Computed values

crystal & symmetry & method & result & lab value \\
\hline
copper indium diselenide & I-42m, No. 121 & r²SCAN+rVV10 & E_hull 92 meV atom⁻¹; cohesive energy Ec 3.49 eV atom⁻¹; crystallographic density Dx 5.45 g cm⁻³ & CuInSe2 (I-42d): cohesive energy = 3.239 eV per atom (heat of atomization); CuInSe2 (chalcopyrite, I-42d): density = 5.65 g/cm³ \\
SrInTaO5 & C2/c, No. 15 & r²SCAN & E_hull 105 meV atom⁻¹; cohesive energy Ec 6.06 eV atom⁻¹; crystallographic density Dx 6.44 g cm⁻³; formation energy with SOC -2.761 eV atom⁻¹ & - \\
cubic STO & - & r²SCAN & E_hull 0.0 meV atom⁻¹; cohesive energy Ec 6.45 eV atom⁻¹; crystallographic density Dx 5.11 g cm⁻³ & density = 5.12 g/cm³ (tausonite, cubic perovskite) \\
C10H13N3O3 & P21 & r²SCAN+rVV10 & E_hull 283 meV atom⁻¹; cohesive energy Ec 4.68 eV atom⁻¹; crystallographic density Dx 1.50 g cm⁻³ & - \\